First-principles data

Compound  Space group  Case  Functional  Density of states within about 0.4 eV of the Fermi energy [states/eV per atom]
tetragonal TaPd  P4/nmm, no. 129  cadmium dopant on a tantalum site (Cd_Ta), 1 in 16  r²SCAN+SOC  0.480